First-principles data

compound & space group & system & theory & result \\
\hline
Ti6InGa & P-6m2 & - & DFT-HSE06 & lowest zone-center optical phonon frequency (negative if imaginary) 115.0 cm^-1 \\
CsEuS2 & P63/mmc & - & SevenNet-l3i5 (machine-learned potential) & lowest zone-center optical phonon frequency (negative if imaginary) 30.38 cm^-1 \\
Al3ZnLa2 & R-3m, no. 166 & fixed Sc2ZnAl3 cell & DFT-PBEsol & lowest zone-center optical phonon frequency (negative if imaginary) 128.6 cm^-1 \\
InAl3AsSb3 & Cm & - & DFT-r2SCAN & lowest zone-center optical phonon frequency (negative if imaginary) 42.37 cm^-1 \\
Ga3Ti2N5 & Imm2, no. 44 & - & PET-MAD-S 1.6 (machine-learned potential) & lowest zone-center optical phonon frequency (negative if imaginary) 128.2 cm^-1 \\
Cd2PdCuP2 & P-6m2 & - & DFT-r2SCAN & lowest zone-center optical phonon frequency (negative if imaginary) -81.01 cm^-1 \\
NiHf6Ge2 & P-62m, no. 189 & ε = +1% along [0001], all other strain components zero & PET-OMAD-S (machine-learned potential) & lowest zone-center optical phonon frequency (negative if imaginary) 90.61 cm^-1 \\
Li4OBr2 & I4/mmm, no. 139 & ε = +2.25% along [110], all other strain components zero & DFT-r2SCAN & lowest zone-center optical phonon frequency (negative if imaginary) 80.55 cm^-1 \\
Ga3AgAs2Se2 & P-4m2, no. 115 & - & DFT-PBEsol & lowest zone-center optical phonon frequency (negative if imaginary) 34.40 cm^-1 \\
Cr2V5Mn & I4/mmm, no. 139 & - & DFT-PBEsol & lowest zone-center optical phonon frequency (negative if imaginary) 204.3 cm^-1 \\
HfCs2Se3 & Cmcm, no. 63 & - & DFT-r2SCAN & lowest zone-center optical phonon frequency (negative if imaginary) 30.38 cm^-1 \\
C2Cl4S2 & P21/c, no. 14 & external pressure of 1.5 GPa & PET-OMat-S+D3(BJ) (machine-learned potential) & lowest zone-center optical phonon frequency (negative if imaginary) 27.43 cm^-1 \\
In2CoSc3 & P4/mmm, no. 123 & +2.4% equibiaxial strain in (110) & DFT-PBEsol & lowest zone-center optical phonon frequency (negative if imaginary) 65.95 cm^-1 \\
SnGe2Sb2Te6 & R3m, no. 160 & - & rVV10 & lowest zone-center optical phonon frequency (negative if imaginary) 23.51 cm^-1 \\
Ti2PtNiGe2 & R3m & - & DFT-r2SCAN & lowest zone-center optical phonon frequency (negative if imaginary) 111.4 cm^-1 \\
K2FCl & R-3m, no. 166 & - & DFT-r2SCAN & lowest zone-center optical phonon frequency (negative if imaginary) 109.2 cm^-1 \\
MgZn6Y2 & P-3m1, no. 164 & - & PET-MAD-S 1.6 (machine-learned potential) & lowest zone-center optical phonon frequency (negative if imaginary) 76.79 cm^-1 \\
YZnGa & P63mc & at 8 GPa & DFT-PBEsol & lowest zone-center optical phonon frequency (negative if imaginary) 128.3 cm^-1 \\
SnTi3O8 & P-43m, no. 215 & - & HSE12s+SOC & lowest zone-center optical phonon frequency (negative if imaginary) -219.6 cm^-1 \\
ordered Ga0.25Al0.75N & P3m1, no. 156 & +1.2% uniaxial strain parallel to [0001] & DFT-r2SCAN & lowest zone-center optical phonon frequency (negative if imaginary) 128.1 cm^-1; isotropic average of the lattice thermal conductivity tensor at room temperature 156.5 W/m-K; phonon thermal conductivity perpendicular to the c-axis at room temperature 191.7 W/m-K; κL,c(300 K) 86.28 W/m-K; average κL at room temperature (isotopically pure) 162.5 W/m-K \\
CN6O & Pnma, no. 62 & external pressure of 4 GPa & HSE06+D3(BJ) & lowest zone-center optical phonon frequency (negative if imaginary) 38.59 cm^-1 \\
Al4PAsSb2 & Pmm2 & - & DFT-HSE06 & lowest zone-center optical phonon frequency (negative if imaginary) 62.72 cm^-1 \\
SiO2 & P-3m1, no. 164 & - & vdW-DF-cx & lowest zone-center optical phonon frequency (negative if imaginary) 545.1 cm^-1 \\
SiTe & Cmc21, no. 36 & - & r2SCAN+D3(BJ) & lowest zone-center optical phonon frequency (negative if imaginary) 57.14 cm^-1 \\